Calculated properties

With DFT (r2SCAN), we obtain for rhombohedral Be4MgCN2 [R-3m, rhombohedral] a ΔHf of -0.85 eV atom⁻¹.